DFT results

When C10H10Li2O8S2 [P21/c] is calculated with r²SCAN+rVV10, the H–O nearest-neighbor distance is 0.97 Å, the H–C nearest-neighbor distance is 1.08 Å, the C–C nearest-neighbor distance is 1.37 Å, the O–S nearest-neighbor distance is 1.45 Å and the Li–O nearest-neighbor distance is 1.88 Å.
We ran r2SCAN meta-GGA on BiAuOSe [P21] and found that its Bi–O nearest-neighbor distance is 2.23 Å and its Au–Se nearest-neighbor distance is 2.40 Å.
We ran r2SCAN meta-GGA on In12Ga2Sn5 [C2/m] and found that its Ga–Ga nearest-neighbor distance is 2.69 Å, its In–Ga nearest-neighbor distance is 2.83 Å, its Ga–Sn nearest-neighbor distance is 2.95 Å, its In–Sn nearest-neighbor distance is 2.95 Å and its In–In nearest-neighbor distance is 3.04 Å.
When nevskite (BiSe) is calculated with r²SCAN+rVV10, the Bi–Se nearest-neighbor distance is 2.86 Å and the Bi–Bi nearest-neighbor distance is 3.00 Å.
When Ba3In8Bi3 [Immm] is calculated with r²SCAN+rVV10, the In–In nearest-neighbor distance is 2.87 Å, the In–Bi nearest-neighbor distance is 3.09 Å, the Ba–Bi nearest-neighbor distance is 3.62 Å and the Ba–In nearest-neighbor distance is 3.70 Å.
When La3YS6 [R-3] is calculated with r²SCAN+rVV10, the Y–S nearest-neighbor distance is 2.70 Å and the La–S nearest-neighbor distance is 2.85 Å.
We ran r2SCAN meta-GGA on CsRhTiS3 [P21/m] and found that its Rh–S nearest-neighbor distance is 2.28 Å, its Ti–S nearest-neighbor distance is 2.40 Å and its Cs–S nearest-neighbor distance is 3.40 Å.
We ran r2SCAN meta-GGA on intermetallic Ti4PdIn5 [P4/mmm] and found that its Pd–In nearest-neighbor distance is 2.83 Å and its Ti–In nearest-neighbor distance is 2.97 Å.
We ran r²SCAN+rVV10 on CsRbCd2Sb2 (cesium rubidium cadmium antimonide) [P4mm] and found that its Cd–Sb nearest-neighbor distance is 2.97 Å, its Rb–Sb nearest-neighbor distance is 3.68 Å and its Cs–Sb nearest-neighbor distance is 3.74 Å.
When K2AgU3Se8 [Cm] is calculated with r²SCAN+rVV10, the Ag–Se nearest-neighbor distance is 2.66 Å, the U–Se nearest-neighbor distance is 2.77 Å and the K–Se nearest-neighbor distance is 3.24 Å.
We ran r²SCAN+rVV10 on Cs3Ge2Br4Cl3 [Imm2] and found that its Ge–Br nearest-neighbor distance is 2.59 Å, its Ge–Cl nearest-neighbor distance is 2.63 Å and its Cs–Br nearest-neighbor distance is 3.59 Å.
We ran r²SCAN+rVV10 on Cs2NbCl4F2 [C2/m] and found that its Nb–F nearest-neighbor distance is 1.91 Å, its Nb–Cl nearest-neighbor distance is 2.46 Å and its Cs–F nearest-neighbor distance is 3.24 Å.
We ran r²SCAN+U on V2O2F3 [Cc] and found that its V–O nearest-neighbor distance is 1.73 Å and its V–F nearest-neighbor distance is 1.92 Å.
We ran r2SCAN meta-GGA on intermetallic La2IrAg [P21/m] and found that its Ag–Ag nearest-neighbor distance is 2.85 Å and its La–Ir nearest-neighbor distance is 2.90 Å.
When Na3ErBr6 (sodium erbium bromide) [C2] is calculated with r²SCAN+rVV10, the Er–Br nearest-neighbor distance is 2.77 Å and the Na–Br nearest-neighbor distance is 2.91 Å.
When Fe3Ta2Se8 [Pbam] is calculated with r2SCAN meta-GGA, the Fe–Se nearest-neighbor distance is 2.38 Å and the Ta–Se nearest-neighbor distance is 2.55 Å.
When TiV15O24 [P1] is calculated with r2SCAN meta-GGA, the Ti–O nearest-neighbor distance is 1.88 Å and the V–O nearest-neighbor distance is 1.94 Å.
We ran r2SCAN meta-GGA on Ca2AgZn3Ge4 (calcium silver zinc germanide) [P-4m2] and found that its Zn–Ge nearest-neighbor distance is 2.41 Å, its Ag–Ge nearest-neighbor distance is 2.61 Å and its Ca–Ge nearest-neighbor distance is 3.21 Å.
When intermetallic La2HfZrPt2 [Ibam] is calculated with r2SCAN meta-GGA, the Hf–Pt nearest-neighbor distance is 2.69 Å, the Zr–Pt nearest-neighbor distance is 2.72 Å and the La–Pt nearest-neighbor distance is 2.95 Å.
We ran r2SCAN meta-GGA on K3Ag2HgF9 (potassium silver mercury fluoride) [C2/m] and found that its Ag–F nearest-neighbor distance is 2.11 Å, its Hg–F nearest-neighbor distance is 2.22 Å and its K–F nearest-neighbor distance is 2.79 Å.
We ran r²SCAN+rVV10 on Sr2Eu2Bi2O [I4/mmm] and found that its Eu–O nearest-neighbor distance is 2.46 Å, its Sr–O nearest-neighbor distance is 2.88 Å and its Sr–Bi nearest-neighbor distance is 3.41 Å.
When LiMgCrO4 [Cmcm] is calculated with r²SCAN+U, the Cr–O nearest-neighbor distance is 1.66 Å, the Li–O nearest-neighbor distance is 1.93 Å and the Mg–O nearest-neighbor distance is 2.09 Å.
When intermetallic PuGa3 [P63/mmc] is calculated with r2SCAN meta-GGA, the Ga–Ga nearest-neighbor distance is 2.77 Å and the Pu–Ga nearest-neighbor distance is 3.04 Å.
We ran r2SCAN meta-GGA on CeRuAl [Pnma] and found that its Ru–Al nearest-neighbor distance is 2.62 Å and its Ce–Ru nearest-neighbor distance is 2.64 Å.
We ran r2SCAN meta-GGA on EuOsRhB2 (europium osmium rhodium boride) [F222] and found that its Os–B nearest-neighbor distance is 2.05 Å, its Rh–B nearest-neighbor distance is 2.11 Å and its Eu–B nearest-neighbor distance is 2.89 Å.
We ran r2SCAN meta-GGA on CuInGaO4 [R3m] and found that its Ga–O nearest-neighbor distance is 1.89 Å, its Cu–O nearest-neighbor distance is 1.94 Å and its In–O nearest-neighbor distance is 2.18 Å.
When C14H10N2O4PtS4 [P-1] is calculated with r²SCAN+rVV10, the N–H nearest-neighbor distance is 1.04 Å, the H–C nearest-neighbor distance is 1.08 Å, the C–O nearest-neighbor distance is 1.22 Å, the C–C nearest-neighbor distance is 1.37 Å, the C–S nearest-neighbor distance is 1.71 Å and the Pt–S nearest-neighbor distance is 2.28 Å.
When BaSc2(SeO3)4 [P-1] is calculated with r2SCAN meta-GGA, the Se–O nearest-neighbor distance is 1.68 Å, the Sc–O nearest-neighbor distance is 2.07 Å and the Ba–O nearest-neighbor distance is 2.73 Å.
When intermetallic Ca2Pt2ZnIn3 [Cm] is calculated with r2SCAN meta-GGA, the Pt–Zn nearest-neighbor distance is 2.68 Å, the Pt–In nearest-neighbor distance is 2.72 Å and the Ca–Pt nearest-neighbor distance is 2.90 Å.
We ran r²SCAN+rVV10 on CsSrCuI4 [P21/m] and found that its Cu–I nearest-neighbor distance is 2.59 Å, its Sr–I nearest-neighbor distance is 3.22 Å and its Cs–I nearest-neighbor distance is 3.68 Å.
When intermetallic WPt14Cu [P4/mmm] is calculated with r2SCAN meta-GGA, the W–Pt nearest-neighbor distance is 2.72 Å, the Pt–Cu nearest-neighbor distance is 2.73 Å and the Pt–Pt nearest-neighbor distance is 2.73 Å.
When Ca4Ta2O9 [P-3c1] is calculated with r2SCAN meta-GGA, the Ta–O nearest-neighbor distance is 1.91 Å and the Ca–O nearest-neighbor distance is 2.26 Å.